Simulation summary

## LaGeS3 (P21/c, monoclinic), (0 0 1) face, top layer S, then GeS, from the bulk band edges
r²SCAN results
conduction band minimum below the vacuum level: 3.77 eV

## Y6SnP2Se3 (C2/m, monoclinic)
r²SCAN results
n(Y 4d) per atom summed over filled states: 2.0
n(Sn 5s) per atom summed over filled states: 1.3
Sn 5s-band center vs. E_F (occupied states): -7.54 eV
n(Sn 5p) per atom summed over filled states: 3.2
Sn 5p-band center vs. E_F (occupied states): -1.79 eV
n(P 3p) per atom summed over filled states: 4.0

## Ag3InGeO5 (P-1, triclinic)
r²SCAN results
calculated minimum direct energy gap: 0.06 eV

## TaMnCoAl (F-43m, cubic), hole transport
r2SCAN+SOC results
remark: The undoped crystal's own electrons and holes change the coefficient by 10 μV/K or more up to 10¹⁹ per cm³ at 600 K and up to 10²⁰ at 900 K, and the second set's often at heavier doping and lower temperature too. Those values hang on the gap, and on giving electrons and holes the same relaxation time. HSE06 gives these bands a gap of 1.33 eV
maximum power factor per unit relaxation time (PF/τ) at room temperature: 17 ×10¹⁰ W/(m K² s)
maximum power factor per unit relaxation time (PF/τ) at 600 K: 51 ×10¹⁰ W/(m K² s)
maximum power factor per unit relaxation time (PF/τ) at 900 K: 80 ×10¹⁰ W/(m K² s)